DFT-PBE gives tetragonal Cl5 Cs1 Tl4 in No. 87 a magnetic moment of 0.00 μB/formula unit.
DFT (r2SCAN) gives rhombohedral Ba1 O6 Pb1 Ti2 in No. 160 a magnetic moment of 0.00 μB/formula unit.
hybrid DFT (HSE06) predicts that awaruite (Ni₃Fe) has a magnetic moment of 6.09 μB/formula unit.
DFT (r2SCAN) gives Ti6Sn5 in P63/mmc (remark: the magnetic order is undecided) a magnetic moment of 0.00 μB/formula unit.
rev-vdW-DF2 gives orthorhombic Cs1 N2 P1 in No. 64 a magnetic moment of 0.00 μB/formula unit.
r²SCAN+rVV10 gives Ca2Al2S5 in P-3m1 a magnetic moment of 0.00 μB/formula unit.
DFT-PBE gives Pd3In7 in Im-3m a magnetic moment of 0.00 μB/formula unit.
DFT-PBEsol gives trigonal Mn5 S6 in No. 163 (remark: not the ground state) a magnetic moment of 10.23 μB/formula unit.
v2-sregTM gives tetragonal Fe1 Ga2 Pt1 in No. 123 (remark: another spin order may be lower) a magnetic moment of 1.74 μB/formula unit.
DFT (r2SCAN) gives MgS2 in Pa-3 a magnetic moment of 0.00 μB/formula unit.
r²SCAN+rVV10 gives monoclinic Ca2 O5 Tl6 in No. 12 a magnetic moment of 0.00 μB/formula unit.
DFT (r2SCAN) gives MnAu5Sb in P4/mmm (remark: other calculations of this phase find no net moment) a magnetic moment of 4.64 μB/formula unit.
DFT (r2SCAN) gives NaCl-type chromium monocarbide (remark: other calculations of this phase find no net moment) a magnetic moment of 1.90 μB/formula unit.
DFT-PBEsol gives LiMgPdSb in F-43m a magnetic moment of 0.00 μB/formula unit.
vdW-DF3-opt2 predicts that rhombohedral Ag2 Cl6 Ir1 in No. 148 has a magnetic moment of 0.00 μB/formula unit.
DFT (r2SCAN) predicts that CuIn2Ge2P5 in C2 has a magnetic moment of 0.00 μB/formula unit.
DFT (r2SCAN) gives ZrO2 in P-43m a magnetic moment of 0.00 μB/formula unit.
DFT (r2SCAN) gives rhombohedral O4 S1 Y2 Zr1 in No. 166 a magnetic moment of 0.00 μB/formula unit.
MS1 predicts that L21 TmAg₂In (remark: other calculations of this phase find no net moment) has a magnetic moment of 1.65 μB/formula unit.
LAK predicts that OsRuFe2P4 in Pm (remark: another spin order may be lower) has a magnetic moment of 1.17 μB/formula unit.
hybrid DFT (HSE06) predicts that tetragonal Co3 Sb1 Sn2 in No. 123 (remark: another spin order may be lower) has a magnetic moment of 3.91 μB/formula unit.
DFT (r2SCAN) predicts that tetragonal B2 Ni2 Ta1 in No. 139 has a magnetic moment of 0.00 μB/formula unit.
hybrid DFT (HSE06) gives hexagonal Al1 In1 O3 in No. 194 a magnetic moment of 0.00 μB/formula unit.
DFT (r2SCAN) gives Sr6(O2)7 in C2/m (remark: the magnetic order is undecided) a magnetic moment of 1.0 μB/formula unit.
DFT (r2SCAN) gives RhH2 in Pnnm a magnetic moment of 0.00 μB/formula unit.
DFT (r2SCAN) predicts that hexagonal B3 Ba1 Ir6 in No. 187 has a magnetic moment of 0.00 μB/formula unit.
hybrid DFT (HSE06) gives monoclinic AgCrO₂ (silver chromite) in No. 12 a magnetic moment of 0.00 μB/formula unit.
DFT (r2SCAN) predicts that monoclinic Cr1 Hf1 O4 Rb2 in No. 10 has a magnetic moment of 0.00 μB/formula unit.
DFT (r2SCAN) predicts that hexagonal Al1 B4 N1 O6 in No. 186 has a magnetic moment of 0.00 μB/formula unit.
DFT (r2SCAN) predicts that cubic Au2 In1 Na1 in No. 225 has a magnetic moment of 0.00 μB/formula unit.
DFT (r2SCAN) predicts that hexagonal C4 N1 Ta5 in No. 194 has a magnetic moment of 0.00 μB/formula unit.
DFT (r2SCAN) gives monoclinic Ge2 S3 in No. 14 a magnetic moment of 0.00 μB/formula unit.